{"formula": "cubic germanium monotelluride", "xc": "vdW-DF3-opt2", "unit cell volume [Å³]": 213.2, "number of formula units Z": 4, "volume per atom [Å³]": 26.65}
{"formula": "orthorhombic zinc germanium nitride (ZnGeN₂)", "sg": "Pmc2₁", "xc": "PW91", "unit cell volume [Å³]": 93.68, "number of formula units Z": 2, "volume per atom [Å³]": 11.71}